Calculated properties

At the OFR2 level, CNb2Sb MAX phase shows a volume of the unit cell of 125.9 Å³, a number of formula units Z of 2 and a volume per atom of 15.73 Å³.
According to MACE-MPA-0 (machine-learned potential), rhombohedral Ge2Ni2STe3 (space group R3m, rhombohedral) (remark: doubtful: it relaxed to a cell whose proportions differ from the given one's by over 8%) has a volume of the unit cell (hexagonal axes) of 585.9 Å³ and a number of formula units Z of 3.
According to PBEsol, tetragonal HfRuY4 (space group P4/mmm, tetragonal) has a volume of the unit cell (6 atoms) of 155.3 Å³.
At the rev-vdW-DF2 level, D022 Al3Nb shows a volume of the unit cell of 128.2 Å³ and a number of formula units Z of 2.
According to LDA, orthorhombic Rh3Ru (space group Pmmm, orthorhombic) has a volume of the unit cell of 53.11 Å³ and a number of atoms in the cell of 4.
According to r2SCAN, Rb2PrNpO6 (space group Fm-3m) has a volume of the unit cell (Z = 4) of 685.2 Å³.
At the r2SCAN level, orthorhombic DyGePd (space group Imm2, orthorhombic) shows a volume of the unit cell of 694.4 Å³ and a number of formula units Z of 12.
According to r2SCAN, RbO2 (space group Immm) has a volume of the unit cell of 117.7 Å³ and a number of formula units Z of 2.
At the PET-OMat-S+D3(BJ) (machine-learned potential) level, KHg2InSe4 (space group I222) shows a volume of the unit cell of 482.8 Å³ and a number of atoms in the cell of 16.
According to PBEsol, FeSO4 (space group Pnma) has a volume of the unit cell of 280.1 Å³ and a number of atoms in the cell of 24.
At the HSE06 level, tetragonal HfSbTi (space group P4/nmm, tetragonal) shows a volume of the unit cell (6 atoms) of 119.9 Å³.
According to PBEsol, orthorhombic Ge2N2O (space group Cmc2_1, orthorhombic) has a volume of the unit cell (Z = 4) of 276.9 Å³.